Within r²SCAN+U, Cs2TlMo3F12 (C2/m, #12) is found to have an other spins edge below the valence band top of 0.26 eV and an other spins edge above the conduction band bottom of 0.19 eV. Within r²SCAN+rVV10, C14H14CuN4O8 (P-1, #2) is found to have an other spins edge below the valence band top of 0.77 eV and an other spins edge above the conduction band bottom of 1.78 eV. Eu2Re6S11 (R-3c, #167) was studied in DFT (r2SCAN), where its other spins edge below the valence band top equals 0.83 eV and its other spins edge above the conduction band bottom equals 0.06 eV. TlCa2PuBr8 (P2/m, #10) was studied in r²SCAN+U, where its other spins edge below the valence band top equals 0.10 eV and its other spins edge above the conduction band bottom equals 1.68 eV. Within r²SCAN+U, Li2AcUF8 (I-4) is found to have an other spins edge below the valence band top of 5.70 eV and an other spins edge above the conduction band bottom of 0.18 eV. GaTa4Te6Se2 (Imm2, #44) was studied in r²SCAN+rVV10, where its other spins edge below the valence band top equals 0.29 eV and its other spins edge above the conduction band bottom equals 0.02 eV. Within r²SCAN+U, CdPaPuO6 (P42nm) is found to have an other spins edge below the valence band top of 0.45 eV and an other spins edge above the conduction band bottom of 0.50 eV. RbNiRhBr6 (P312, #149) was studied in r²SCAN+U+rVV10, where its other spins edge below the valence band top equals 0.01 eV and its other spins edge above the conduction band bottom equals 0.02 eV. CaNpS3 (Pnma, #62) was studied in DFT (r2SCAN), where its other spins edge below the valence band top equals 0.18 eV and its other spins edge above the conduction band bottom equals 0.84 eV. K6FeBr8 (I4/mmm, #139) was studied in r²SCAN+U+rVV10, where its other spins edge below the valence band top equals 0.39 eV and its other spins edge above the conduction band bottom equals 0.60 eV. EuSbBS4 (Pnma, #62) was studied in DFT (r2SCAN), where its other spins edge below the valence band top equals 2.10 eV and its other spins edge above the conduction band bottom equals 0.14 eV. Within r²SCAN+rVV10, europium(III) chloride (P2_1/m, #11) is found to have an other spins edge below the valence band top of 0.14 eV and an other spins edge above the conduction band bottom of 4.31 eV. Na3Cr2SbTe6 (C2/m, #12) was studied in r²SCAN+rVV10, where its other spins edge below the valence band top equals 0.31 eV and its other spins edge above the conduction band bottom equals 1.21 eV. Within r²SCAN+U, Nb3V(PO4)6 (P1, #1) is found to have an other spins edge below the valence band top of 1.93 eV and an other spins edge above the conduction band bottom of 0.03 eV. Within r²SCAN+U, MnZrO3 (P6_3cm, #185) is found to have an other spins edge below the valence band top of 0.14 eV and an other spins edge above the conduction band bottom of 0.05 eV. Na2InNpCl6 (R3, #146) was studied in r²SCAN+U, where its other spins edge below the valence band top equals 0.72 eV and its other spins edge above the conduction band bottom equals 0.55 eV.